Calculated properties

crystal; theory; interfacial energy σ [J m⁻²]
Pd2B on GaAs(110); r²SCAN; 0.62